At the r2SCAN level, Heusler Fe₂TiSb shows a Bader volume averaged over Fe sites of 13.2 Å^3, a Bader volume averaged over Ti sites of 9.9 Å^3 and a Bader volume averaged over Sb sites of 19.3 Å^3. At the r2SCAN level, LaNi₂Sn₂ in P2₁/m shows a Bader volume averaged over La sites of 22.3 Å^3, a Bader volume averaged over Ni sites of 16.6 Å^3 and a Bader volume averaged over Sn sites of 23.0 Å^3.